formula; space group; case; functional; remark; result
orthorhombic La5Sn11; #71; -; r2SCAN meta-GGA; -; "imaginary part of the dielectric constant due to interband transitions at 3 eV 12; imaginary part of the dielectric constant due to interband transitions at 5 eV 7.8"
orthorhombic TbPdAs; #62; valence-band holes; HSE06 hybrid DFT; -; "maximum PF/τ at 300 K 4.7 ×10¹⁰ W/(m K² s); maximum PF/τ at 600 K 6.2 ×10¹⁰ W/(m K² s); maximum PF/τ at 900 K 8.0 ×10¹⁰ W/(m K² s)"
C8H2O4Cl4; P21/c; -; r2SCAN+rVV10; -; "average Bader volume of C 7.9 Å³; average Bader volume of H 1.4 Å³; average Bader volume of O 16.6 Å³; average Bader volume of Cl 27.4 Å³"
monoclinic Na3TlCe2Se6; #12; -; r2SCAN+rVV10; -; N(EF) with SOC 1.00 per eV per atom
F-43m ZnS(110) on Fm-3m ScN(100); -; -; r2SCAN+rVV10 with HSE06 band edges; -; "VBO (ZnS − ScN) -0.950 eV; CBO (ZnS − ScN) 1.53 eV"
ZrO2(001) (tetragonal zirconia type)–Cr(110) interface; -; -; r2SCAN+rVV10; -; vertical distance across the interface 1.63 angstrom
TiRuRhGa; F-43m; at 600 K; r2SCAN meta-GGA; -; "third-order anharmonic force in classically sampled thermal configurations as a percent of the harmonic force 15; % of heat-carrying phonon scattering from 4ph processes 18; coherence contribution to lattice thermal conductivity in percent 1"
Ba2MgIn3Sn4; P-4m2; -; r2SCAN meta-GGA; -; "R at λ = 450 nm 61 %; R at λ = 550 nm 58 %; R at λ = 633 nm 56 %; R at λ = 650 nm 55 %"
rhombohedral LiNbO3; #161; yttrium on the niobium site (Y_Nb); HSE06 hybrid DFT; -; "ε(2+/4+) − Ev 1.19 eV; Ec − ε(2+/4+) 3.94 eV; ε(2-/2+) − Ev 1.44 eV; Ec − ε(2-/2+) 3.68 eV"
C5H8N4O6; P-1; -; r2SCAN+rVV10; -; "average Bader volume of C 7.7 Å³; average Bader volume of H 2.8 Å³; average Bader volume of O 16.2 Å³; average Bader volume of N 11.8 Å³"
monoclinic Ba2CaNbS6; #12; -; GGA-PBEsol; -; "mean density of states in a window of roughly ±0.2 eV centred on EF 0.556 states/eV per atom; G_VRH 15.95 GPa; aggregate Young's modulus Y (VRH) 43.56 GPa; νH 0.366; polycrystalline longitudinal sound velocity 4.322 km/s; vt (polycrystal) 1.988 km/s"
tetragonal Pd12Sn3Bi; #123; neutral palladium-on-tin antisite defect (Pd_Sn) (site 2 of 2), 32-atom host supercell, chemical potentials taken from the elemental phases; GGA-PBEsol; -; formation energy E_f 2.2 eV
orthorhombic Sr3La4C14; #71; -; r2SCAN, for the best-conducting or the mean polarisation; -; first plasmon energy Ep (best-conducting or mean polarisation) 2.21 eV
mullite-type Bi2Fe4O9; -; -; HSE06 hybrid DFT; -; E_form -1.6 eV/atom
monoclinic CoP2; #14; phosphorus-site vacancy (V_P), 4e position (0.34, 0.63, 0.13), grown under conditions most conducive to this defect; r2SCAN with HSE06 band edges; -; "E_form at the VBM (q = +2) 2.30 eV; E_form at the VBM (q = +1) 2.09 eV; E_form at the VBM (q = 0) 2.59 eV; E_form at the VBM (q = -1) 3.15 eV"
Y6Sb3AsS2; C2/m; -; r2SCAN+rVV10; -; "ε1 at 633 nm 7.2; imaginary part of the relative permittivity at 633 nm 7.5"
FeZr6Cl14; Cmce; at 600 K; r2SCAN+rVV10; -; "third-order anharmonic force in classically sampled thermal configurations as a percent of the harmonic force 24; % of heat-carrying phonon scattering from 4ph processes 17; coherence contribution to lattice thermal conductivity in percent 24"
Cs2KYNb2O8; P3m1; -; r2SCAN+D3(BJ); -; effective mass of electrons 0.96 m0
Sr3Ni2Al7; R-3m; -; r2SCAN meta-GGA; -; "lightness in the CIE L*a*b* color space 76; CIE a* 1; b* 0.00; colour coordinate C* (CIELAB) 1"
monoclinic RbCeVO5; #15; -; r2SCAN meta-GGA; -; splitting of the top two valence bands 0.30 eV
monoclinic W2Te3Se; #6; -; r2SCAN+rVV10; without LO-TO splitting; highest-frequency Γ mode without LO–TO splitting 281 cm⁻¹
Ca2Y; P-3m1; -; r2SCAN meta-GGA; -; "ε1 at 633 nm -6.2; imaginary part of the relative permittivity at 633 nm 8.2"
NASICON-type MnTi4(PO4)6; -; -; r2SCAN+U; -; "average Bader volume of Mn 11.8 Å³; average Bader volume of Ti 6.7 Å³; average Bader volume of P 2.8 Å³; average Bader volume of O 15.8 Å³"
tetragonal Sr3Sc2O6; #139; -; vdW-DF3-opt1; -; lowest zone-center optical phonon frequency (negative if imaginary) 68.92 cm⁻¹
Mn2SnV3(PO4)6; P1; -; r2SCAN+U; -; "C44 62.7 GPa; C55 56.6 GPa; C66 60.2 GPa; C14 0.6 GPa; C15 -1.2 GPa; C16 1.9 GPa"
Fe73B8P19 glass; -; -; r2SCAN meta-GGA; a learned potential made the glass; "mass density ρm 6.983 g cm⁻³; mean coordination number (MCN) 11.899; mean bond distance 2.517 angstrom; formation energy -0.104 eV/atom"
GaAlAsSb; P3m1; -3.6% biaxial strain in the (0001) plane; HSE06 hybrid DFT; -; calculated VBM–CBM gap 0.7 eV
monoclinic Zr2SeS3; #12; n-type carriers; HSE06 + SOC; -; "maximum PF/τ at 300 K 14 ×10¹⁰ W/(m K² s); maximum PF/τ at 600 K 37 ×10¹⁰ W/(m K² s); maximum PF/τ at 900 K 57 ×10¹⁰ W/(m K² s)"
monoclinic Rb3(SeO4)2; #5; -; r2SCAN shifted to the HSE06 gap; -; "refractive index n (λ → ∞) 1.80; high-frequency dielectric constant 3.23; refractive index at 589 nm 2.86; long-wavelength birefringence 0.451; 589 nm birefringence 2.625; direct-transition absorption onset at α = 1 × 10⁴ cm⁻¹ 2.12 eV"
MnAuGa; Immm; -; r2SCAN meta-GGA; -; "4p orbital population per Ga atom (occupied states) 2.7; gallium 4p band centre (filled states only, Fermi level at zero) -4.07 eV"
tetragonal RbAlF4; #127; (001) slab, terminated by half a plane of Rb, with F beneath; r2SCAN meta-GGA; -; γ_surf 0.3 J/m²
orthorhombic Hf5ZrN4; #47; (120) slab; r2SCAN meta-GGA; -; γ_surf 2.0 J/m²